Computed values

crystal; symmetry; theory; binding energy E_b of the Frohlich hole polaron [meV]; electron Fröhlich polaron binding energy [meV]
Mo3WS8; #187; r²SCAN; 0.5; 0.4
Al2Fe3Si3; #2; r²SCAN; 13; 28